Formula; Symmetry; System; Method; Result
Na2S2O7; P-1; neutral oxygen monovacancy (VO) (site 7 of 7), calculated in a cell of 44 atoms; HSE06; "calculated largest gap near E_F 6.336 eV; calculated electronic gap between occupied and empty levels 6.336 eV"
AlCuMg2Se4; I-42m; -; PBEsol; "lowest q = 0 optical phonon frequency ν_opt (minus sign if imaginary) 61.99 cm^-1; relative permittivity ε_r (electronic contribution, averaged over directions) 6.315; n_avg (long-wavelength limit, mean over directions) 2.513"
BiNa2K; Fm-3m; -; r2SCAN+rVV10; "per-atom electron population of the occupied K(3p) states 6.0; DOS-weighted average of E − E_VBM over occupied K 3p states -15.20 eV; per-atom electron population of the occupied Bi(6s) states 1.8; DOS-weighted average of E − E_VBM over occupied Bi 6s states -9.59 eV; per-atom electron population of the occupied Bi(6p) states 4.7; DOS-weighted average of E − E_VBM over occupied Bi 6p states -1.03 eV"
FeMnSr2O6; Fm-3m; -; r2SCAN+U; "mean Bader effective charge Q_B of Sr 1.63 e; mean Bader effective charge Q_B of Mn 1.97 e; mean Bader effective charge Q_B of Fe 1.97 e; mean Bader effective charge Q_B of O -1.20 e"
CoLaGeSi; P21/m; -; r2SCAN; "zz component of the La electric-field-gradient tensor in its principal axis system 3.63 ×10²¹ V/m²; asymmetry parameter of the electric field gradient at La 0.36; La quadrupolar coupling constant C_Q (absolute value) 18.1 MHz; highest pure quadrupole resonance frequency of lanthanum 3.82 MHz; zz component of the Co electric-field-gradient tensor in its principal axis system 3.98 ×10²¹ V/m²; asymmetry parameter of the electric field gradient at Co 0.88"
TiNbSb; P4/nmm; (001) surface, 17.6 Å film; vdW-DF3-opt2; work function φ 4.14 eV
PaIn3Y3Se8; R-3m; -; r2SCAN+rVV10; "calculated minimum vertical gap between the valence and conduction bands 0.75 eV; calculated band gap including spin-orbit coupling 0.58 eV"
PuTlRb2O6; I4/mmm; -; r2SCAN; formation energy per atom -1.92 eV per atom